Simulation summary

compound  space group  method  remark  result
CrF₄ (chromium(IV) fluoride)  P4₂/mnm  DFT-PBE  -  volume of the conventional unit cell 327.6 Å³; number of atoms in the cell 20
MoNb₂W  F4̄3m  DFT-PBEsol  -  cell volume 260.8 Å³; number of formula units Z 4; volume per atom 16.30 Å³
Al₄GaIr₅  P4/mmm  DFT-r2SCAN  -  conventional cell volume 135.0 Å³; number of formula units Z 1; volume per atom 13.50 Å³
Ba2LuNbO6  Fm-3m  DFT-r2SCAN  -  unit cell volume (40 atoms) 589.6 Å³; volume per atom 14.74 Å³
BiLa₆O₁₂  R3̄  DFT-HSE06  -  unit cell volume (hexagonal axes) 934.9 Å³; number of formula units Z 3
CdZnGeSe4  I-4  DFT-HSE06  -  volume of the unit cell 364.0 Å³; number of formula units Z 2; volume per atom 26.00 Å³
TiP  R3m  PET-OMat-S (machine-learned potential)  -  unit cell volume (hexagonal axes) 186.8 Å³; number of atoms in the cell 12
AgRh₄Zn₅  P4/m  DFT-r2SCAN  -  unit-cell volume 136.6 Å³; number of formula units Z 1
BaHf₃O₉Sr₂  Cmmm  MACE-MPA-0 (machine-learned potential)  -  conventional cell volume (30 atoms) 432.5 Å³; volume per atom 14.42 Å³
AlB₂Cr₂  Cmmm  DFT-PBEsol  -  unit cell volume (Z = 2) 92.41 Å³; volume per atom 9.241 Å³
CuInMn₂S₄  I4̄2m  DFT-r2SCAN  -  unit cell volume (Z = 2) 339.2 Å³; volume per atom 21.20 Å³
Ca3ZrN4  I4/mmm  r2SCAN+rVV10  -  conventional cell volume (Z = 2) 225.6 Å³
AlAs₂Ga₃InP₃  C222  PET-OMAD-S (machine-learned potential)  -  conventional cell volume 887.5 Å³; number of formula units Z 4
TlF₃ (thallium trifluoride)  Fd3̄m  DFT-r2SCAN  -  volume of the unit cell (Z = 16) 1553 Å³
LaNbS₆Sc₂  P1̄  r2SCAN+rVV10  -  conventional cell volume (80 atoms) 1708 Å³
VNi14Ga  P4/mmm  DFT-r2SCAN  -  conventional cell volume (Z = 1) 172.2 Å³
AlF₆Sc  Fm3̄m  DFT-r2SCAN  -  conventional cell volume (Z = 4) 443.5 Å³
Mn₅O₈  C2/m  DFT-PBEsol  doubtful: this method may have relaxed the cell to another structure than the given one  cell volume (26 atoms) 259.6 Å³; volume per atom 9.985 Å³
ZrGeO₄ (zirconium orthogermanate)  I4̄m2  PET-OMAD-S (machine-learned potential)  -  unit cell volume 148.9 Å³; number of atoms in the cell 12
InB3N4  P-43m  PET-OMAD-S (machine-learned potential)  -  unit cell volume 63.95 Å³; number of formula units Z 1
Cd₃Mg₂S₆Zn  P2/m  SevenNet-0 (machine-learned potential)  -  cell volume (12 atoms) 238.1 Å³
YCd3  Fm-3m  DFT-PBEsol  -  unit cell volume (16 atoms) 350.1 Å³; volume per atom 21.88 Å³
MgO₂Sr  P4/mmm  DFT (LDA)  -  unit cell volume 53.50 Å³; number of formula units Z 1
Ge₂InTe  P3̄m1  r2SCAN+rVV10  -  cell volume V (8 atoms) 230.5 Å³
B₂NSb  P4̄m2  DFT-PBE  -  conventional cell volume 48.45 Å³; number of atoms in the cell 4
Ni₄Pt₅Rh  P4/mmm  MACE-MPA-0 (machine-learned potential)  -  conventional cell volume 137.2 Å³; number of formula units Z 1
MgAl2Si6O16  P1  DFT-r2SCAN  -  cell volume V (25 atoms) 371.0 Å³; volume per atom 14.84 Å³
PtAsCu6  Fm-3m  DFT-r2SCAN  -  cell volume (Z = 4) 404.8 Å³
LaSb₂ (lanthanum diantimonide)  Cmce  PET-OMat-S (machine-learned potential)  -  cell volume 742.0 Å³; number of atoms in the cell 24; volume per atom 30.92 Å³
Au₃Ba₂Si  Pmm2  rMS-RPBEl  -  unit cell volume (6 atoms) 169.1 Å³
As₄Ru₇Sc₄Si₂  I4/mmm  DFT-r2SCAN  -  volume of the conventional unit cell (34 atoms) 524.6 Å³
FeCoB2  P21/m  DFT-PBE  -  unit cell volume 62.78 Å³; number of formula units Z 2